Computed values

PET-OMat-S (machine-learned potential) run on ordered Sc₀.₇₅In₀.₂₅N (I4/mmm, #139), Ge at the In position (Ge_In), 1/4 substitution finished: energy of substitution = 0.6 eV
HSE06 run on PdNi2Se2 (C2/m), Al substituting for Ni, 1 in 16 (remark: doubtful: it includes the strain energy of another functional's geometry) finished: energy of substitution = -1.2 eV
MACE-MPA-0 (machine-learned potential) run on Sc2Ir3Rh3B4 (P2/m), Fe substituting for Rh (site 1 of 3), 1 in 6 finished: energy of substitution = 0.8 eV
HSE06 run on BaNb₇O₉ (P4/mmm, #123), vanadium at the Nb position (site 3 of 3), 1/14 substitution finished: energy of substitution = 0.2 eV
r²SCAN run on CuAuSn (I4/mmm, #139), Pd at the Cu position (Pd_Cu), 1/10 substitution finished: energy of substitution = -0.7 eV
PBEsol run on Cd7ZnSe5Te3 (Pm), Cl substituting for Se (site 2 of 5), 1 in 10 finished: energy of substitution = 0.4 eV
MS0 run on Ag₂Al (P4/nmm, #129), Pt at the Ag position (Pt_Ag) (next to 12 Ag), 1/16 substitution (remark: doubtful: it includes the strain energy of another functional's geometry) finished: energy of substitution = 0.0 eV
HSE06 run on TiMoNi₄Si₉ (Cm, #8), Co at the Ni position (Co_Ni) (site 4 of 4), 1/12 substitution finished: energy of substitution = -0.2 eV